## trigonal RhCuAl₃ [P3m1]
r²SCAN results
unit cell volume: 300.4 Å³
number of formula units Z: 4
volume per atom: 15.02 Å³

## monoclinic KCu₃O₂ [P2]
r²SCAN results
unit-cell volume (12 atoms): 187.7 Å³
volume per atom: 15.64 Å³